First-principles data

crystal  theory  remark  result
cubic FeCo(110) on tetragonal SnF4(001)  r2SCAN+rVV10  this method failed a lab check: work of separation  separation work 0.746 J/m^2
bcc K(110) on cubic TaC(100)  r2SCAN+rVV10  -  separation work 0.675 J/m^2; minimum atom–atom distance between film and substrate 2.97 angstrom; contact potential difference Φ(film) − Φ(substrate) -1.16 eV
I4/m Zr5Te4(100) on F-43m ZnS(110)  r2SCAN+rVV10  this method failed a lab check: work of separation  separation work 0.618 J/m^2
rock-salt NaI(110) on palmierite-type Ba3V2O8(01-12)  r2SCAN+rVV10  -  separation work 0.56 J/m^2; minimum atom–atom distance between film and substrate 2.21 angstrom; interface dipole 0.68 eV
Ag(001)/LiAlO2(100) (γ-LiAlO2 structure) stack  r2SCAN+rVV10  this method failed a lab check: a work of adhesion's change between two substrates  ideal work of separation (W_sep) 0.51 J/m^2; work of adhesion (lesser of the work of separation and twice the metal surface energy) 0.51 J/m^2; Young contact angle θY 127 degrees
cubic InAs(110) on cubic Ca3BiN(110)  r2SCAN+rVV10  -  separation work 0.694 J/m^2; minimum atom–atom distance between film and substrate 2.83 angstrom; interface dipole 2.66 eV
tetragonal MgF2(110) on rhombohedral ZnPtF6(01-12)  r2SCAN+rVV10  -  separation work 0.300 J/m^2; minimum atom–atom distance between film and substrate 2.06 angstrom; interface dipole -0.272 eV
Immm Na2PtO2(001) on Cmcm YBO3(100)  r2SCAN+rVV10  -  separation work 1.19 J/m^2; minimum atom–atom distance between film and substrate 2.30 angstrom; interface dipole -1.17 eV
cubic ScS(100) on monoclinic Ga2O3(100)  r2SCAN+rVV10  this method failed a lab check: work of separation  separation work 0.65 J/m^2
rhombohedral InSe(0001) on orthorhombic Pb2OClF(001)  r2SCAN+rVV10  -  separation work 0.249 J/m^2; minimum atom–atom distance between film and substrate 2.95 angstrom; interface dipole -0.139 eV
orthorhombic Nb2B3(010) on tetragonal Fe2B(001)  r2SCAN+rVV10  -  separation work 4.90 J/m^2; minimum atom–atom distance between film and substrate 1.85 angstrom; contact potential difference Φ(film) − Φ(substrate) -1.31 eV
TiSi2(010) [Cmcm] on orthorhombic NbB(010)  r2SCAN+rVV10  -  separation work 4.37 J/m^2; minimum atom–atom distance between film and substrate 2.57 angstrom